With MACE-MPA-0 (machine-learned potential), we obtain for Ce3Hg [I4/mmm] a unit cell volume (Z = 2) of 214.5 Å³.

Calculations on NaAgSe [P4/nmm] with r²SCAN+rVV10 yield a volume of the conventional unit cell (6 atoms) of 127.3 Å³.